Calculated properties

At the DFT (r2SCAN) level, ordered Mg2.5Zn0.5Au (Pbam, No. 55) shows an energy above the hull (EAH) of 60 meV per atom, an E_coh of 2.48 eV atom⁻¹, a D(EF) of 0.29 per eV per atom, a bare Sommerfeld coefficient of 2.72 mJ/(mol K²), a volumetric mass density of 6.61 g cm⁻³ and a heat of formation with spin-orbit effects included of -0.375 eV atom⁻¹.